Formula & Symmetry & Functional & Remark & Result \\
\hline
chalcopyrite-type CuPN2 & - & r2SCAN & - & conventional cell volume (16 atoms) 153.0 Å³ \\
Be4SeO7 & R3 & r2SCAN & - & conventional cell volume (hexagonal axes) 305.1 Å³; number of formula units Z 3; volume per atom 8.474 Å³ \\
Mg2ZnS3 & P-3m1 & TM & - & conventional cell volume (6 atoms) 100.9 Å³ \\
hcp tantalum metal & P6_3/mmc & spline MEAM (force field) & - & conventional cell volume 38.87 Å³; number of atoms in the cell 2 \\
CuPS3 & P42/mnm & r2SCAN+rVV10 & - & conventional cell volume 407.0 Å³; number of formula units Z 4; volume per atom 20.35 Å³ \\
ScCrO2(OH)2 & Cc & r2SCAN & - & conventional cell volume 275.8 Å³; number of atoms in the cell 32 \\
Ti2CO & I4_1/amd & r2SCAN & - & conventional cell volume 159.5 Å³; number of atoms in the cell 16; volume per atom 9.970 Å³ \\
Zr6N6TeS2 & P-31m & PET-OMAD-S (machine-learned potential) & - & conventional cell volume 225.1 Å³; number of formula units Z 1 \\
Mg3In2O6 & R3m & PBEsol+D3(BJ) & - & conventional cell volume (hexagonal axes) 413.2 Å³; number of atoms in the cell 33 \\
HgIn4Sb4Se & Cm & r2SCAN & - & conventional cell volume 685.8 Å³; number of formula units Z 2 \\
LaZnSbO & P4/nmm & r2SCAN & - & conventional cell volume (8 atoms) 171.6 Å³ \\
FeCo2Sn3 & Cmmm & PBE & doubtful & conventional cell volume 214.9 Å³; number of formula units Z 2 \\
Pb2YTaO6 & C2/m & r2SCAN & - & conventional cell volume (20 atoms) 287.6 Å³ \\
ordered Ge2.5Si0.5N4 & Pm & revPBE & - & conventional cell volume 175.4 Å³; number of atoms in the cell 14 \\
BiMo2O7(O3) & P2_1/m & r2SCAN+rVV10 & - & conventional cell volume (26 atoms) 365.3 Å³ \\
Na3TeF & Pm-3m & PET-MAD-S 1.6 (machine-learned potential) & - & conventional cell volume (5 atoms) 99.33 Å³ \\
FeB-type YNi & - & PET-MAD-S 1.6 (machine-learned potential) & - & conventional cell volume (Z = 4) 160.3 Å³ \\
TlAgTe2 & I-4m2 & rVV10 & - & conventional cell volume (Z = 2) 247.5 Å³ \\
Sr3Pb3Cu3O8Cl & Pm & r2SCAN+rVV10 & - & conventional cell volume (18 atoms) 286.9 Å³ \\
Li2TaNbO6 & R3 & PET-OMAD-S (machine-learned potential) & - & conventional cell volume (hexagonal axes) 315.0 Å³; number of atoms in the cell 30; volume per atom 10.50 Å³ \\
Be3Si3B2As8 & P-4 & r2SCAN+rVV10 & - & conventional cell volume (Z = 1) 278.7 Å³ \\
ordered Si3.5Ge0.5C3 & R3m & r2SCAN+rVV10 & - & conventional cell volume (hexagonal axes) 503.3 Å³; number of atoms in the cell 42; volume per atom 11.98 Å³ \\
Hg2ZnSeTe2 & I-4m2 & HSE06 & - & conventional cell volume (Z = 2) 374.2 Å³ \\
HfMnCo2B2 & P6/mmm & r2SCAN & - & conventional cell volume 186.8 Å³; number of formula units Z 3 \\